DFT results

r²SCAN predicts that the Nb-Ni-Au compound Nb2NiAu (P4/mmm, no. 123) has a net magnetic moment of 0.00 μB per atom.

r²SCAN predicts that YNi3Si (yttrium nickel silicide) (P4mm, no. 99) has a resistivity times mean free path along worst axis of 11.7 ×10⁻¹⁶ Ω m².

r2SCAN shifted to the HSE06 gap gives Ba3CaRu2O9 (barium calcium ruthenium oxide) (P-3m1, no. 164) a refractive index at long wavelengths of 2.40, an electronic permittivity of 5.76, a refractive index at 589 nm of 2.62, a birefringence at long wavelengths of 0.003, a birefringence at 589 nm of 0.022 and an onset of direct absorption at 1 per μm of 2.91 eV.

optB86b-vdW gives Sr4V2O4(Se2O5)(SeO3)4 (Fdd2, no. 43) a formation energy of -1.91 eV per atom.

r²SCAN gives SrBi2Ta2O9 (I4/mmm) (remark: has imaginary modes) a most imaginary phonon frequency of -109 cm-1, a highest phonon frequency of 965 cm-1 and a highest longitudinal phonon frequency at gamma of 785 cm-1.

r2SCAN with spin–orbit coupling gives the Fe-Co-Ni compound Fe4CoNi7 (P-1, no. 2) a magnetic anisotropy constant of 0.39 MJ/m³, a magnetic anisotropy energy of 0.027 meV per magnetic atom, a magnetic anisotropy field of 0.60 T, a magnetic hardness parameter of 0.43, a bound on the energy product of 496 kJ/m³ and a spin magnetisation of 1.64 T.

r²SCAN predicts that ordered MoAs0.5P1.5 (Cm, no. 8) has a bulk modulus of 174 GPa.

SOGGA11 gives TlClBr2 (P1, no. 1) (remark: doubtful) a hole mass (harmonic mean over directions) of 2.301 m_e.

r²SCAN predicts that MnAgCu2 (R-3m) (at 10 GPa) has a volume of 13.0 Å³ per atom.

r²SCAN gives the Nb-Co-Al compound NbCoAl (Pnma, no. 62) a largest atomic moment of 1.25 μB, a magnetisation of 0.00 T, a size of the spin polarisation at Fermi level of 0.00 % and a lead of parallel spins over the best other order of -34 meV per magnetic atom.

r²SCAN predicts that glassy tantalum-iridium-silicon (65 at.% Ta, 21 at.% Ir and 14 at.% Si) (remark: a learned potential made the glass; this method failed its lab check) has a total thermal conductivity at 300 K of 4.41 W/(m K), an electronic thermal conductivity at 300 K of 3.92 W/(m K) and a vibrational thermal conductivity at 300 K of 0.49 W/(m K).

HSE gives LaPtSiN (P4/nmm) a lowest optical phonon at the zone centre (negative if imaginary) of 71.52 cm⁻¹.

r2SCAN+U predicts that ZnMo2O4 (zinc molybdenum oxide) (P1, no. 1) has a shear modulus of 46.5 GPa, a Young's modulus of 127 GPa, a Poisson ratio of 0.37, a density of 6.40 g/cm³, a hydrostatic bulk modulus of 158 GPa and a universal anisotropy index of 0.13.

r²SCAN gives LiNbO3-type magnesium metatitanate(11-26) (R3c, no. 161) (remark: may be polar) a surface energy of 1.71 J/m².

r²SCAN predicts that Te2SO4F6 (P2_12_12_1, no. 19) has an energy above hull of 0.0 meV/atom, a cohesive energy of 3.68 eV/atom, a density of 3.89 g/cm³ and a formation energy with spin-orbit coupling of -1.812 eV/atom.

r²SCAN gives rubidium tetrafluoroaurate (I4/mcm, no. 140) an electron density of states mass of 7.8 m_e, an effective density of conduction states at 300 K of 5.5e+20 per cm³, a distance to the next conduction band of 0.03 eV, a hole mass of 8.1 m_e, a hole density of states mass of 12 m_e and an effective density of valence states at 300 K of 1.1e+21 per cm³.

HSE gives the Hf-N pair (Hf_Zr–N_O) in m-zirconium dioxide a binding energy (positive if they attract) (Fermi level at mid-gap) of 0.00 eV, a binding energy (positive if they attract) (Fermi level at the conduction band's bottom) of 0.00 eV and a binding energy (positive if they attract) (between neutral defects) of 0.02 eV.

r2SCAN+rVV10 predicts that C6H8Cl2N2Pd (P2/c, no. 13) has an electron mass (at 5° from the normal to the bc plane) of 0.86 m_e, an electron mass (along b) of 5.8 m_e and an electron mass (at 5° from c) of 7.7 m_e.

HSE predicts that substitutional Ta on the In site in In2O3 glass (site-averaged) (remark: this method failed its lab check; a learned potential made the glass; only 1 of 6 sites gave a value) has a transition level above valence band (+2/0) of 2.67 eV and a transition level below conduction band (+2/0) of -0.76 eV.

r2SCAN+rVV10 with HSE06 band edges predicts that cubic Ge(100) on top of tetragonal ZrO2(001) has a valence offset (film less substrate) of 4.58 eV and a conduction offset (film less substrate) of -0.443 eV. Measurements on the interface of Ge with ZrO2 find a valence band offset of 3.36 eV (Ge's edge is the higher, film, oxide grown by PLD, XPS) and a conduction band offset of 1.76 eV (in size, XPS).

HSE gives LiPbYCl6 (lithium lead yttrium chloride) (P-31c, no. 163) a calculated least direct gap of 5.14 eV, a calculated band gap with spin-orbit coupling of 4.14 eV and a calculated least direct gap with spin-orbit coupling of 4.19 eV.

r2SCAN+U shifted to the HSE06 gap predicts that NiSnSbO6 (C2/c, no. 15) has a calculated onset above band gap of 0.15 eV, an onset of direct absorption at 10 per μm of 1.73 eV and an efficiency of an ideal solar cell 0.5 μm thick by direct absorption of 25.9 %.

r2SCAN+rVV10 gives La2AsS (P4/mmm, no. 123) an interband ε2 (3 eV) of 5.0 and an interband ε2 (5 eV) of 6.1.

r²SCAN predicts that Ca4Y3ScSe8 (calcium yttrium scandium selenide) (R-3m, no. 166) has a reflectance (450 nm) of 10 %, a reflectance (550 nm) of 6 %, a reflectance (633 nm) of 18 % and a reflectance (650 nm) of 24 %.